Calculated properties

Task: estimate the r2SCAN with HSE06 band edges result for the point defect Al_Zn in gahnite (zinc aluminate) (at the allowed chemical potentials that minimize its formation energy).
Answer: formation energy with Fermi level at valence band top (charge +1) -3.84 eV and formation energy with Fermi level at valence band top (charge 0) 2.07 eV

Q: What does r2SCAN with HSE06 band edges give for Sb on Sn's site in ilmenite-type MgSnO3 (R-3) (in the growth that favours it most) (remark: further charges may be stable)?
A: The formation energy with Fermi level at valence band top (charge +1) is -3.20 eV and the formation energy with Fermi level at valence band top (charge -1) is 5.63 eV.

Q: What does r2SCAN with HSE06 band edges give for the point defect Na_Cd in CdNa₆Cl₈ (Fm3̄m, cubic) (at the allowed chemical potentials that minimize its formation energy) (remark: further charges may be stable)?
A: The formation energy with Fermi level at valence band top (charge 0) is 1.48 eV and the formation energy with Fermi level at valence band top (charge -1) is 3.28 eV.

Task: estimate the r2SCAN+rVV10 with HSE06 band edges result for the point defect Zn_Se in ZnMgSe₂ (R3m, rhombohedral) (3a site at x = 0, y = 0, z = 0.13, growth conditions giving the lowest defect formation energy).
Answer: formation energy with Fermi level at valence band top (charge +2) -0.14 eV, formation energy with Fermi level at valence band top (charge +1) 1.19 eV, formation energy with Fermi level at valence band top (charge 0) 2.94 eV, formation energy with Fermi level at valence band top (charge -1) 5.36 eV and formation energy with Fermi level at valence band top (charge -2) 8.34 eV